Simulation summary

Ru2CsAs2 [I4/mmm, tetragonal] was studied in r2SCAN, where its unit cell volume (10 atoms) equals 243.6 Å³ and its volume per atom equals 24.36 Å³.
Within r2SCAN, Li4Cd3ZnP4 [P-43m] is found to have a conventional cell volume of 215.6 Å³ and a number of formula units Z of 1.
Al3Pt2 [P-3m1, trigonal] was studied in r2SCAN, where its cell volume V (Z = 1) equals 79.65 Å³.
Within r2SCAN, Co4Al3Si [Im-3m] is found to have a cell volume V of 177.8 Å³ and a number of formula units Z of 2.
manganese(II) sulfate (MnSO4) [Pmn21, orthorhombic] was studied in r2SCAN+U, where its unit cell volume equals 138.8 Å³, its number of atoms in the cell equals 12 and its volume per atom equals 11.57 Å³.
Within optB86b-vdW, Sr3Ag2O4Cl2 [I4/mmm, tetragonal] is found to have a unit cell volume (22 atoms) of 383.2 Å³.
Within r2SCAN, CaBiBO4 [C2/m] is found to have a cell volume of 378.2 Å³ and a number of formula units Z of 4.
Sn2Zr4CN [P-3m1, trigonal] was studied in r2SCAN+SOC, where its unit-cell volume equals 141.4 Å³ and its number of atoms in the cell equals 8.
AlAu [P213, cubic] was studied in HSE06, where its unit cell volume (8 atoms) equals 132.6 Å³.
Within HISS, BiAuAg2Ca4 [R-3m, rhombohedral] is found to have a volume of the conventional unit cell (hexagonal axes) of 647.6 Å³ and a number of formula units Z of 3.
Pb3Sn2S4Se [Cm] was studied in PBEsol (remark: doubtful), where its conventional cell volume equals 531.1 Å³ and its number of atoms in the cell equals 20.
Al6CuRu [P-6m2, hexagonal] was studied in PET-OMat-S (machine-learned potential), where its cell volume V (8 atoms) equals 124.2 Å³.
Within PBEsol, Mg4SeTe3 [Cmmm, orthorhombic] is found to have a unit cell volume of 390.1 Å³ and a number of formula units Z of 2.
Within r2SCAN+U+rVV10, NiI2F2 [Cmmm, orthorhombic] is found to have a unit cell volume of 196.2 Å³ and a number of formula units Z of 2.
Zn2PbMgTe4 [P-4m2, tetragonal] was studied in r2SCAN, where its volume of the conventional unit cell equals 272.4 Å³ and its number of formula units Z equals 1.
Within AM05, In2La2BaSe7 [Pbam, orthorhombic] is found to have a unit cell volume (Z = 2) of 650.2 Å³ and a volume per atom of 27.09 Å³.